Q: What does r²SCAN+rVV10 give for Ba2GaSbO [P21/m]?
A: The stiffness coefficient c44 is 34.8 GPa, the stiffness coefficient c55 is 12.8 GPa, the stiffness coefficient c66 is 23.5 GPa, the stiffness coefficient c15 is 4.6 GPa, the stiffness coefficient c25 is 0.1 GPa and the stiffness coefficient c35 is 5.9 GPa.

Task: estimate the DFT-r2SCAN result for Pd5AgP [P4/mmm].
Answer: B0 165 GPa